crystal  space group  theory  remark  result
hafnium tantalum niobium carbide HfTa2NbC3  R3m  r2SCAN meta-GGA  -  volume of the unit cell (hexagonal axes, Z = 3) 267.8 Å³; volume per atom 12.75 Å³
spinel cadmium gallate  -  r²SCAN+rVV10  -  unit cell volume 633.8 Å³; number of formula units Z 8; volume per atom 11.32 Å³
magnesium nickel oxide MgNiO2  I4/mmm  HSE06 hybrid DFT  -  cell volume 585.6 Å³; number of atoms in the cell 64; volume per atom 9.150 Å³
Mo2SSe3  C2/m  DFT-LDA  -  conventional cell volume 457.6 Å³; number of formula units Z 4; volume per atom 19.07 Å³
C13H14BrNO3  C2  r²SCAN+rVV10  -  unit-cell volume 1225 Å³; number of atoms in the cell 128; volume per atom 9.570 Å³
Sc4Ga3N7  Cm  PET-OMat-S (machine-learned potential)  -  conventional cell volume 305.3 Å³; number of formula units Z 2; volume per atom 10.90 Å³
Pt2Au2CdGe  P-6m2  PET-OMat-S (machine-learned potential)  -  unit cell volume (6 atoms) 104.8 Å³
silver copper sulfide  Cmcm  DFT-LDA  doubtful: it relaxed to a cell whose proportions differ from the given one's by over 8%  conventional cell volume (Z = 4) 194.5 Å³
Mn4SSe3  Cm  MACE-MPA-0 (machine-learned potential)  not the ground state  conventional cell volume 413.4 Å³; number of formula units Z 2
CsTcHBr6  P-1  r²SCAN+rVV10  -  unit cell volume (Z = 1) 261.8 Å³; volume per atom 29.09 Å³
V4SiSb2  I4/mcm  DFT (PBE)  -  unit cell volume 456.4 Å³; number of atoms in the cell 28
TeI3  Cm  r²SCAN+D3(BJ)  -  conventional cell volume 683.2 Å³; number of formula units Z 4
bismuth oxytelluride  I4/mmm  r²SCAN-L  -  conventional cell volume 204.7 Å³; number of formula units Z 2
Pd2GeSi  P21  DFT (PBEsol)  doubtful: it relaxed to a cell whose proportions differ from the given one's by over 8%  unit cell volume 119.2 Å³; number of formula units Z 2
sodium praseodymium sulfide NaPrS2  P4/mmm  r²SCAN+rVV10  -  unit cell volume (4 atoms) 95.52 Å³
silver  Pm-3n  PET-MAD-S 1.6 (machine-learned potential)  -  volume of the unit cell 144.5 Å³; number of atoms in the cell 8
rubidium sodium mercury fluoride Rb2NaHgF6  Fm-3m  PET-MAD-S 1.6 (machine-learned potential)  -  unit-cell volume (Z = 4) 674.8 Å³
magnesium silver tin sulfide MgAg2SnS4  I-42m  r2SCAN meta-GGA  -  unit cell volume 381.1 Å³; number of atoms in the cell 16; volume per atom 23.82 Å³
beryllium zinc sulfide BeZnS2  Pmn21  DFT (PBEsol)  -  cell volume V (8 atoms) 132.1 Å³; volume per atom 16.51 Å³
cesium copper selenide CsCu3Se2  P-3m1  DFT (PBEsol)  -  unit cell volume 171.5 Å³; number of formula units Z 1; volume per atom 28.58 Å³
intermetallic RuRh  R-3m  optB88-vdW  -  unit-cell volume (hexagonal axes) 84.30 Å³; number of formula units Z 3
cubic cesium lead fluoride  -  PBEsol+D3(BJ)  -  cell volume V (Z = 1) 109.3 Å³
NbWS2Se2  Pm  GFN1-xTB (tight binding)  -  unit cell volume 207.7 Å³; number of atoms in the cell 12
intermetallic ScHfPb  P4/nmm  DFT (PBEsol)  -  unit cell volume (Z = 2) 140.0 Å³
PtC8S4F12  P21/c  r²SCAN+D4  -  unit cell volume (Z = 2) 724.5 Å³; volume per atom 14.49 Å³
YHfIr2Al  I-4m2  HSE06 hybrid DFT  -  unit-cell volume (10 atoms) 196.5 Å³
YVGe  P4/nmm  r2SCAN meta-GGA  -  volume of the conventional unit cell 116.6 Å³; number of formula units Z 2
thallium copper titanium telluride TlCuTiTe3  Cmcm  r2SCAN meta-GGA  -  cell volume (24 atoms) 654.5 Å³; volume per atom 27.27 Å³
MgSnSb2  P-4m2  r²SCAN+rVV10  -  cell volume V (4 atoms) 136.9 Å³
intermetallic SrRh6Sn3Bi  P-6m2  PET-OMAD-S (machine-learned potential)  -  conventional cell volume 203.6 Å³; number of atoms in the cell 11
lead mercury selenide PbHgSe2  P3m1  DFT-LDA  -  volume of the conventional unit cell (4 atoms) 127.9 Å³; volume per atom 31.97 Å³
sodium oxalate  I41/amd  DFT (PBEsol)  -  cell volume V 351.0 Å³; number of formula units Z 4